According to r²SCAN+rVV10, a neutral vacancy on the tellurium sublattice (V_Te) in Cs₂Cd₃Te₄ (Ibam) has a M_tot(with vacancy) − M_tot(pristine) of 0.00 Bohr magnetons.
According to DFT (r2SCAN), a neutral vacancy on the nitrogen sublattice (V_N) in YHf₃N₄ (C2/m) has a M_tot(with vacancy) − M_tot(pristine) of 0.00 Bohr magnetons.
According to r²SCAN+rVV10, a neutral vacancy on the gallium sublattice (V_Ga) in Ga₂GeTe (I4̄2d) has a M_tot(with vacancy) − M_tot(pristine) of 0.00 Bohr magnetons.
According to DFT-PBEsol, a neutral vacancy on the oxygen sublattice (v_O) in Li₆CdZn₅V₅SbO₂₄ (P1) has a M_tot(with vacancy) − M_tot(pristine) of 0.00 Bohr magnetons.
According to DFT (r2SCAN), a neutral vacancy on the calcium sublattice (V_Ca) in Ca₂Ir₂Cu (C2/c) has a M_tot(with vacancy) − M_tot(pristine) of 0.00 Bohr magnetons.
At the DFT (r2SCAN) level, a neutral vacancy on the terbium sublattice (V_Tb) in La₂TbAu₂As₄ (C2/m) (remark: 4f moments left out) shows a M_tot(with vacancy) − M_tot(pristine) of 0.00 Bohr magnetons.
According to DFT (r2SCAN), a neutral Se vacancy in Tm4As3Se (I4/mmm) (remark: 4f moments left out) has a M_tot(with vacancy) − M_tot(pristine) of 0.00 Bohr magnetons.
According to DFT (r2SCAN), a neutral vacancy on the oxygen sublattice (V_O) in Ca₂TiIrO₆ (P2₁/c) has a M_tot(with vacancy) − M_tot(pristine) of 1.66 Bohr magnetons.